Calculations on Mn3Pd [P4/mmm] with DFT (r2SCAN) yield a unit cell volume (Z = 1) of 59.00 Å³.
With DFT (r2SCAN), we obtain for trigonal HfCu2P2 [P-3m1, #164] a unit cell volume of 75.95 Å³ and a number of atoms in the cell of 5.
Calculations on orthorhombic Na2Si2Se5 [Cmcm, #63] with r2SCAN+rVV10 yield a unit cell volume of 1893 Å³ and a number of formula units Z of 8.
Calculations on trigonal Mg3Pb2HgS6 [P3m1, #156] with DFT (r2SCAN) yield a unit cell volume (12 atoms) of 323.5 Å³.
With r2SCAN+rVV10, we obtain for Zn3ScAlO6 [R3m] a unit cell volume (hexagonal axes, Z = 3) of 365.6 Å³ and a volume per atom of 11.08 Å³.
With PET-OMAD-S (machine-learned potential), we obtain for rhombohedral RbTlPb2Cl6 [R3, #146] a unit cell volume (hexagonal axes) of 1001 Å³ and a number of atoms in the cell of 30.
With DFT (PBEsol), we obtain for tetragonal WGeSi [I4mm, #107] a unit cell volume of 85.00 Å³, a number of atoms in the cell of 6 and a volume per atom of 14.17 Å³.
Calculations on rhombohedral MnTeO2 [R-3m, #166] with r2SCAN+U yield a unit cell volume (hexagonal axes, 12 atoms) of 174.4 Å³.
With AM05+SOC, we obtain for cubic Ta3Mo [Fm-3m, #225] a unit cell volume (Z = 4) of 269.8 Å³ and a volume per atom of 16.86 Å³.
Calculations on tetragonal HfRhPdZn [I-4m2, #119] with DFT (LDA) yield a unit cell volume (Z = 2) of 118.4 Å³.
Calculations on orthorhombic VMnC [Pmn2_1, #31] with DFT (r2SCAN) yield a unit cell volume (Z = 2) of 61.92 Å³.
With DFT (r2SCAN), we obtain for cubic Pd7Pt6Cu19 [Fm-3m, #225] a unit cell volume (128 atoms) of 1665 Å³ and a volume per atom of 13.01 Å³.
Calculations on monoclinic Ag5SbSe4 [C2/m, #12] with DFT (r2SCAN) yield a unit cell volume (20 atoms) of 446.1 Å³.
With DFT (r2SCAN), we obtain for rhombohedral CdAg [R-3m, #166] a unit cell volume (hexagonal axes) of 113.0 Å³ and a number of atoms in the cell of 6.
With r2SCAN+rVV10, we obtain for monoclinic Bi3SbSe6 [P2_1/m, #11] a unit cell volume of 584.8 Å³ and a number of formula units Z of 2.
With DFT (r2SCAN), we obtain for cubic Sr2HfSnO6 [Fm-3m, #225] a unit cell volume of 544.5 Å³ and a number of atoms in the cell of 40.